Computed values

crystal  symmetry  system  method  remark  effective mass of electrons [m_0]
Na2OsCl6  R-3  -  r²SCAN+rVV10  -  16.00
Cl3H3S3TiZr2  Cm  -  rev-vdW-DF2  -  1.56
C12H12FeN10O2  P21/c  -  r²SCAN+rVV10  -  5.50
anticotunnite Li2O  -  +0.75% uniaxial strain along [001]  GGA-PBEsol  doubtful: the differences between the cells may be largely numerical noise or rounding  0.80
Ba2HfOS3  Immm  -  r²SCAN  -  0.64
ordered SnSe0.5Te0.5  Pmn21  +1.6% uniaxial strain along [100]  rev-vdW-DF2  -  0.20
huntite-type B4Fe3GdO12  -  -  r²SCAN+U  -  33.00
RaSeS2  P-421m  -  r²SCAN+rVV10  -  0.82
C8H18Si2  P21/c  -  r²SCAN+rVV10  -  3.00
C6H16In2N2Se5  C2/c  -  r²SCAN+rVV10  -  0.97
Zn2C3  C2/m  -  r²SCAN  -  0.86
neptunium hafnium sulfide (NpHfS4)  C2/m  -  r²SCAN+rVV10  -  4.10
monoclinic benzene (C6H6)  -  -1.5% biaxial strain in the (001) plane  r²SCAN+D3(BJ)-ATM  -  1.46
Mg3CdTe4  P-4m2  -  r²SCAN+rVV10  -  0.19
yttrium iridium oxide (Y6IrO12)  R-3  -  r²SCAN  -  29.00
O9Se3Te  Cc  -  r²SCAN  -  3.10
Po2RbSc  R-3m  -  r²SCAN+rVV10  -  0.71
rubidium silver zinc selenide (RbAgZnSe2)  Cmme  -  r²SCAN+rVV10  -  0.28
RbBi(SeO4)2  P-3  -  r²SCAN  -  0.67
Mg3Se2Te  Imm2  -  rMGGAC  doubtful  0.42
B2C2Mg  Cmce  -  r²SCAN  -  0.56
K3Y3NpSe8  R-3m  -  r²SCAN+rVV10  -  4.20
Tl2YAcSe4  P2/m  -  r²SCAN+rVV10  -  0.93
barium silver niobium oxide (Ba3AgNb2O9)  C2/m  -  r²SCAN  -  1.70